First-principles data

AgCuAl2Se4 in I-42m, Al antisite on the Cu site, in the growth that favours it most / r2SCAN with HSE06 band edges (remark: further charges may be stable) / formation energy with Fermi level in mid gap: 1.31 eV
2H-MoS2, missing S atom, in the growth that favours it most / r2SCAN+rVV10 with HSE06 band edges / formation energy with Fermi level in mid gap: 1.57 eV
NaLi3SiO4 in I41/a, Si on Li's site, site 16f at 0.03 0.09 0.56, in the growth that favours it most / r2SCAN with HSE06 band edges (remark: further charges may be stable) / formation energy with Fermi level in mid gap: 1.34 eV
Dy2O3 in Ia-3, H in an interstitial position, in the growth that favours it most / r2SCAN with HSE06 band edges / formation energy with Fermi level in mid gap: 0.82 eV
CaPdP2O7 in Imma, Li-for-Ca substitution, in the growth that favours it most / r2SCAN with HSE06 band edges / formation energy with Fermi level in mid gap: 0.09 eV
SrMgZnF6 in P-31c, O-for-F substitution, in the growth that favours it most / r2SCAN with HSE06 band edges / formation energy with Fermi level in mid gap: 2.05 eV
La2ScAlO6 in P21/c, Zr-for-Sc substitution, in the growth that favours it most / r2SCAN with HSE06 band edges (remark: further charges may be stable) / formation energy with Fermi level in mid gap: -1.01 eV
ZnBe3Te4 in P-43m, Te antisite on the Zn site, in the growth that favours it most / r2SCAN with HSE06 band edges / formation energy with Fermi level in mid gap: 2.79 eV
half-Heusler DyPdBi, missing Dy atom, in the growth that favours it most / r2SCAN with HSE06 band edges / formation energy with Fermi level in mid gap: 0.88 eV
Ti2Rh2SbAs in Pm, C-for-As substitution, site 1a at 0.25 0 0.24, in the growth that favours it most / r2SCAN with HSE06 band edges (remark: further charges may be stable) / formation energy with Fermi level in mid gap: 4.25 eV
Sr2ZrO4 in Pbam, Zr antisite on the Sr site, in the growth that favours it most / r2SCAN with HSE06 band edges (remark: further charges may be stable) / formation energy with Fermi level in mid gap: -1.92 eV
InSiTe3 in P-31m, missing Si atom, in the growth that favours it most / r2SCAN+rVV10 with HSE06 band edges (remark: further charges may be stable) / formation energy with Fermi level in mid gap: 1.15 eV
beta-AgVO3 in Cm, vanadium interstitial, in equilibrium with the phases into which the crystal would decompose / r2SCAN with HSE06 band edges / formation energy with Fermi level in mid gap: 3.85 eV
InGa2As3 in Cc, Ga interstitial, in the growth that favours it most / r2SCAN+rVV10 with HSE06 band edges (remark: further charges may be stable) / formation energy with Fermi level in mid gap: 2.46 eV
KGeH3 in P21/m, As on Ge's site, in equilibrium with the phases into which the crystal would decompose / r2SCAN with HSE06 band edges / formation energy with Fermi level in mid gap: 1.19 eV
inverse spinel MgGa2O4 in Imma, Mg interstitial, in the growth that favours it most / r2SCAN with HSE06 band edges (remark: further charges may be stable) / formation energy with Fermi level in mid gap: 1.51 eV
Ag2SnSe2S in Cmc21, Sn antisite on the Ag site, in the growth that favours it most / r2SCAN+rVV10 with HSE06 band edges (remark: further charges may be stable) / formation energy with Fermi level in mid gap: 0.92 eV
CdSiAsP in I212121, missing As atom, in the growth that favours it most / r2SCAN with HSE06 band edges (remark: further charges may be stable) / formation energy with Fermi level in mid gap: 2.19 eV
Li3AlF6 in Pna21, missing F atom, site 4a at 0.03 0.1 0.64, in the growth that favours it most / r2SCAN with HSE06 band edges / formation energy with Fermi level in mid gap: -0.17 eV
BaAgScTe2Se in Cmcm, missing Te atom, in the growth that favours it most / r2SCAN+rVV10 with HSE06 band edges (remark: further charges may be stable; By its imaginary polar vibration the perfect crystal would distort at 0 K, and these numbers are for the undistorted form) / formation energy with Fermi level in mid gap: 2.34 eV
BaZnSnS4 in Fdd2, F on S's site, site 16b at 0.13 0.46 0.88, in the growth that favours it most / r2SCAN+rVV10 with HSE06 band edges / formation energy with Fermi level in mid gap: 1.68 eV
Cd3BeS4 in I-42m, missing Be atom, in the growth that favours it most / r2SCAN with HSE06 band edges (remark: further charges may be stable) / formation energy with Fermi level in mid gap: 1.96 eV
Cu2HfTe2S in C2/m, Te on S's site, in the growth that favours it most / r2SCAN with HSE06 band edges (remark: Its formation energy is below zero at every Fermi level, so either the crystal takes up this defect in bulk, or a competing phase that would limit it isn't listed) / formation energy with Fermi level in mid gap: -0.19 eV
SrO3 in Aea2, F-for-O substitution, site 8b at 0.12 0.14 0.62, in equilibrium with the phases into which the crystal would decompose / r2SCAN with HSE06 band edges (remark: further charges may be stable; Its formation energy is below zero at every Fermi level, so either the crystal takes up this defect in bulk, or a competing phase that would limit it isn't listed) / formation energy with Fermi level in mid gap: -0.90 eV
wurtzite-stannite Cu2CdSnS4, missing Cd atom, in the growth that favours it most / r2SCAN with HSE06 band edges (remark: further charges may be stable) / formation energy with Fermi level in mid gap: 1.47 eV
Ag3Sn2Ge3P6 in I-43m, Sn vacancy, in the growth that favours it most / r2SCAN with HSE06 band edges (remark: further charges may be stable) / formation energy with Fermi level in mid gap: 0.80 eV
K3AlAs2 in P-1, missing K atom, site 2i at 0.22 0.58 0.26, in the growth that favours it most / r2SCAN+rVV10 with HSE06 band edges (remark: further charges may be stable) / formation energy with Fermi level in mid gap: 0.19 eV
Cu2AlBS4 in I-4, Si-for-B substitution, in the growth that favours it most / r2SCAN with HSE06 band edges / formation energy with Fermi level in mid gap: 1.26 eV
Sc2S3 in P-1, missing S atom, site 2i at 0.35 0.22 0.38, in the growth that favours it most / r2SCAN with HSE06 band edges (remark: further charges may be stable) / formation energy with Fermi level in mid gap: 1.11 eV
MgCdSi2As4 in I-4, O-for-As substitution, in the growth that favours it most / r2SCAN with HSE06 band edges / formation energy with Fermi level in mid gap: 2.64 eV
Ag2Ta4O11 in R-3c, missing Ta atom, site 6b at 0 0 0, in equilibrium with the phases into which the crystal would decompose / r2SCAN with HSE06 band edges / formation energy with Fermi level in mid gap: 3.10 eV
AlGeO3 in P-31m, missing O atom, in the growth that favours it most / r2SCAN with HSE06 band edges / formation energy with Fermi level in mid gap: 1.96 eV